* Ce<sub>2</sub>O<sub>4</sub>PuSe (P4/mmm, #123): r2SCAN+U energy above hull 5 meV/atom, density 8.01 g/cm³
* Br<sub>6</sub>CdRbSb (P312, #149): r2SCAN+rVV10 mean Bader charge (Rb) 0.86 e, mean Bader charge (Cd) 1.10 e, mean Bader charge (Sb) 1.45 e, mean Bader charge (Br) -0.57 e
* N<sub>2</sub>Sc<sub>3</sub> (P-3m1, #164): PBEsol lowest optical phonon at the zone centre (negative if imaginary) 153.4 cm⁻¹
* Br<sub>4</sub>I<sub>2</sub>K<sub>2</sub>Se (I4/m, #87): r2SCAN+rVV10 field gradient Vzz (I) 69.8 ×10²¹ V/m², field gradient's asymmetry (I) 0.00, quadrupole coupling size (I) 1162 MHz, highest NQR line (I) 349 MHz, field gradient Vzz (Br) 47.5 ×10²¹ V/m², field gradient's asymmetry (Br) 0.06
* CsN<sub>7</sub>P<sub>4</sub> (Pnma, #62): r²SCAN nearest neighbours (P–N) 1.57 Å, nearest neighbours (Cs–N) 3.02 Å
* C2MnY (Cmcm): r²SCAN net magnetic moment 0.5 μB/atom
* Fe<sub>4</sub>Ir<sub>9</sub>Rh<sub>3</sub> (P4/mmm, #123): r²SCAN volume 14 Å³/atom
* Zr4RhGa (I422), (100) surface, 6.6 Å film: HSE12 density of states within about 0.2 eV of the Fermi level 0.514 states/eV per atom